| Crystal | Space group | Method | Vibrational entropy at 50 K [J/(mol K)] | Vibrational entropy at 100 K [J/(mol K)] | Vibrational entropy at 200 K [J/(mol K)] | Vibrational entropy at 298 K [J/(mol K)] | Vibrational entropy at 600 K [J/(mol K)] | Vibrational entropy at 1000 K [J/(mol K)] |
|---|---|---|---|---|---|---|---|---|
| TiMn2CoO6 | R3, rhombohedral | r²SCAN+U | 6 | 32 | 105 | 174 | 324 | 446 |